Crystal  Symmetry  Case  Theory  Surface energy γ [J m⁻²]
In2TeSe2  #109  (1 0 1) facet  r2SCAN+rVV10  0.52
BaSr2Sn3O9  #5  (1 1 4) facet  r2SCAN+rVV10  1.60
Ga4BP4Sb  #160  (11-20) facet, film thickness 5.7 Å  PBEsol  0.51
Pr2Ni  #12  (1 0 -1) facet  r2SCAN  0.71
La5Ag4  #12  (0 1 0) facet, film thickness 6.0 Å  PBEsol  0.90
BaAu3Cd2  #62  (1 0 0) facet  r2SCAN  0.68
ordered Hg0.2Cd0.8Te  #160  (11-20) facet  r2SCAN+rVV10  0.35
Ca5Mg4Y  P4/mmm  (101) surface, 3.8 Å film  r2SCAN  0.71